TaCu (space group C2/m) was studied in ADP (force field) (remark: doubtful: it relaxed to a cell whose proportions differ from the given one's by over 8%), where its unit cell volume equals 325.4 Å³ and its number of formula units Z equals 10.
Within PBE, Ba<sub>2</sub>ZnBiSb (space group Ima2, orthorhombic) is found to have a unit cell volume (20 atoms) of 755.9 Å³ and a volume per atom of 37.80 Å³.
Within AM05, La<sub>3</sub>FeBi (space group R3m, rhombohedral) is found to have a unit cell volume (hexagonal axes) of 421.4 Å³, a number of formula units Z of 3 and a volume per atom of 28.09 Å³.
Within PET-MAD-S 1.6 (machine-learned potential), BaSrTi<sub>2</sub>O<sub>6</sub> (space group Amm2, orthorhombic) is found to have a unit cell volume (20 atoms) of 248.7 Å³.